compound; space group; method; remark; magnetic moment [μB per formula unit]
RbIF6; Fm-3m; HSE06; -; 0.00
Cr5F13; P-1; r2SCAN+U; -; 0.00
BaCu3O4; Cmmm; LDA; doubtful; 0.00
Na3PO2S2; Fmm2; r2SCAN+rVV10; -; 0.00
AuPdNi2; I-4m2; LDA; another spin order may be lower; 1.36
Fe2Si; P-3m1; MS1; "doubtful; other calculations of this phase find no net moment"; 2.00
RuMo2Se4; P-1; r2SCAN+rVV10; -; 0.00
RaMnSbF; P4/nmm; HSE03; not the ground state; 4.91
ZrNi4Ir; F-43m; r2SCAN; -; 1.66
TaCo5Zn4; P4/mmm; PBEsol; another spin order may be lower; 1.02
Mn3GeTe; P4/nmm; r2SCAN+rVV10; -; 0.00
Nb5Fe; P4/mmm; r2SCAN+rVV10; doubtful; 0.44
VSe2; P-3m1; PBE+D3(BJ); -; 0.00
CaB8O6; P-3; r2SCAN; -; 0.00
K2NaPuF6; P21/c; r2SCAN; -; 5.0
TaReMnB2; P4/mbm; r2SCAN; -; 0.00
Zr3Os4Zn; Im-3m; r2SCAN; -; 0.00
NaBaB12; Fm-3m; r2SCAN; -; 0.00
Ni3Ga; Pm-3m; r2SCAN; -; 1.0
SrTlIn; P63mc; r2SCAN; -; 0.00
NaAu2Zn3; P6/mmm; r2SCAN; -; 0.00
CuAuI2; Pccm; optB86b-vdW; -; 0.00
Ba3GeO5; I4/mcm; r2SCAN; -; 0.00
Ca5MnAl4Ge5; P3m1; PBE; another spin order may be lower; 3.85